First-principles data

At the LDA level, DySBr in Pmmn (remark: other calculations of this phase find no net moment) shows a net magnetic moment of 5.00 μB per formula unit. At the r²SCAN level, Zr2Mo3Fe in P63/mmc shows a net magnetic moment of 0.00 μB per formula unit. According to r²SCAN, Cs1 Cu3 Dy2 S5 in Cmc2₁, No. 36 (remark: 4f moments left out) has a net magnetic moment of 0.00 μB per formula unit. According to HSE06, ErLi2Au3 in P4/mmm (remark: not the ground state) has a net magnetic moment of 3.11 μB per formula unit. At the r²SCAN level, Co1 Pd12 Sn3 in P4/mmm, No. 123 shows a net magnetic moment of 3.35 μB per formula unit. At the r2SCAN+rVV10 level, CdSnAsP in I212121 shows a net magnetic moment of 0.00 μB per formula unit. According to r²SCAN, NaRuB2O6 in P21 has a net magnetic moment of 0.00 μB per formula unit. According to r²SCAN, In4 Ni2 Sc3 in P6̄, No. 174 has a net magnetic moment of 0.00 μB per formula unit. According to r2SCAN+rVV10, Bi5 Na3 Ni1 Sr1 in P2₁/m, No. 11 has a net magnetic moment of 0.00 μB per formula unit. According to r2SCAN+U, Co2 Cu1 F8 Sr1 in Cmmm, No. 65 has a net magnetic moment of 0.00 μB per formula unit. At the r2SCANh level, B2 O3 in P6₁, No. 169 shows a net magnetic moment of 0.00 μB per formula unit. At the TASK level, As1 Mn2 in P4/nmm, No. 129 (remark: other calculations of this phase find no net moment) shows a net magnetic moment of 8.18 μB per formula unit. According to r²SCAN, Al1 As1 in Pbca, No. 61 has a net magnetic moment of 0.00 μB per formula unit. According to r²SCAN, Ag1 Co1 Cr4 Se8 in F4̄3m, No. 216 has a net magnetic moment of 8.78 μB per formula unit. At the r2SCANh level, BaCr2O6 in Cmcm (remark: the magnetic order is undecided) shows a net magnetic moment of 2.00 μB per formula unit. According to PBE, K3 Se4 V1 in R3c, No. 161 has a net magnetic moment of 0.00 μB per formula unit. At the r²SCAN level, Au1 Cu3 Ho2 Si4 in P4̄m2, No. 115 (remark: 4f moments left out) shows a net magnetic moment of 0.00 μB per formula unit. At the r²SCAN level, Sc3TaO7 in C2221 shows a net magnetic moment of 0.00 μB per formula unit. At the r2SCAN+rVV10 level, Na2 O2 Sr1 in P3̄m1, No. 164 shows a net magnetic moment of 0.00 μB per formula unit. According to r²SCAN, Li1 Pt2 Zr1 in P6₃/mmc, No. 194 has a net magnetic moment of 0.00 μB per formula unit. At the PBE+U level, Cr2 F2 O4 Se1 in C2/c, No. 15 shows a net magnetic moment of 0.00 μB per formula unit. At the r²SCAN level, Fe1 Pd2 Pt2 Rh1 in Pmc2₁, No. 26 shows a net magnetic moment of 4.94 μB per formula unit. According to r²SCAN, Rh1 Sc3 in Pnma, No. 62 has a net magnetic moment of 0.00 μB per formula unit. According to HSEsol, Cd7 Mg13 Se35 Si1 Zn14 in P1, No. 1 has a net magnetic moment of 0.00 μB per formula unit.